Within r²SCAN, Nb5Pd4P4 (I4/m) is found to have a vib. entropy (50 K) of 29 J/(mol K), a vib. entropy (100 K) of 113 J/(mol K), a vib. entropy (200 K) of 266 J/(mol K), a vib. entropy (298 K) of 380 J/(mol K), a vib. entropy (600 K) of 594 J/(mol K) and a vib. entropy (1000 K) of 758 J/(mol K).
V3MoN4 (P-6m2) was studied in PBEsol+DMFT, where its electronic specific heat coefficient Cel/T equals 7.768 mJ/(mol K²).